Simulation summary

Within r²SCAN, Si_Ga-V_O in β-gallium oxide [C2/m] is found to have a binding energy (positive if bound) for (Si_Ga–V_O) (q = +1) formed from Si_Ga (q = +1) + V_O (q = 0) of -1.08 eV.